| Crystal | Symmetry | Case | Functional | Remark | Result |
|---|---|---|---|---|---|
| wurtzite AlN | P63mc | Be on Al's site next to C on N's site | PBE0 | Be_Al–C_N(+6) can rearrange into a lower defect; Be_Al–C_N(+6) may not be converged; Be_Al–C_N(+4) may not be converged | transition level above valence band (+6/+4) 0.50 eV |
| Cu$_{3}$AgPt | No. 107 | neutral Cu vacancy (V$_\text{Cu}$) (next to 9 Cu and 4 Pt), 45-site supercell, all Δμ = 0 relative to the elemental phases | r²SCAN | - | formation energy 1.09 eV |
| CuSr$_{2}$Sb | No. 225 | same cell size and shape as Sr$_{2}$AuSb | WC | - | bulk modulus 36 GPa |
| C$_{8}$H$_{12}$N$_{2}$S$_{2}$Zn$_{2}$ | No. 36 | - | r2SCAN+rVV10 | - | quadrupole coupling size (Zn) 7.49 MHz; highest NQR line (Zn) 2.17 MHz; field gradient Vzz (S) -3.36 ×10²¹ V/m²; field gradient's asymmetry (S) 0.37; quadrupole coupling size (S) 5.65 MHz; highest NQR line (S) 2.89 MHz |
| Ni2GaO2(BO3) | Pbam | - | r2SCAN+U and HSE06 | - | highest polar longitudinal frequency 1373 cm-1 |
| V$_{3}$ZrHf$_{2}$N$_{6}$ | No. 189 | - | HSE | doubtful: it includes the strain energy of another functional's geometry | formation energy -1.23 eV per atom |
| Pb2MgZnSe4 | Pm | - | r²SCAN | - | calculated band gap 1.63 eV |
| Pt$_{2}$HfTiSe$_{8}$ | No. 10 | - | LDA | - | calculated band gap 0.00 eV |